Calculated properties

formula	space group	theory	result
Mg4ThN4	I4/m	r2SCAN meta-GGA	cell volume V 233.1 Å³; number of formula units Z 2
potassium	Im-3m, #229	vdW-DF2	volume of the conventional unit cell 126.0 Å³; number of atoms in the cell 2